DFT results

formula, space group, functional, MFA critical temperature Tc [K], Curie–Weiss temperature [K], magnon bandwidth W [meV]
trigonal Sr3Al2TiO9, #164, DFT-r2SCAN, 314, 294, 1090
tetragonal V6MnNi, #123, DFT-r2SCAN, 845, -1480, 545
Co2ZnIn5, P42/m, DFT-r2SCAN, 151, 151, 213
tetragonal V4FeRu, #123, DFT-r2SCAN, 1450, -1800, 615
orthorhombic MoCr2Ir5, #42, DFT-r2SCAN, 1240, -830, 371
breathing pyrochlore LiGaCr4S8, -, DFT-r2SCAN, 165, 139, 42
monoclinic Sc8RhZn2, #12, DFT-r2SCAN, 106, 106, 203